Within r²SCAN+U, CuTiO2 in Imma is found to have a unit cell volume (96 atoms) of 1123 Å³ and a volume per atom of 11.70 Å³.
Ag2 Ga1 In1 Te4 in Fmm2 was studied in DFT-LDA, where its unit cell volume equals 975.8 Å³ and its number of atoms in the cell equals 32.
C1 Cr1 N1 Ti3 in Amm2 was studied in DFT (PBEsol), where its unit cell volume (12 atoms) equals 139.3 Å³.
Within DFT (PBEsol), Pb2Sn2STe3 in Pmmm is found to have a unit cell volume of 242.9 Å³ and a number of atoms in the cell of 8.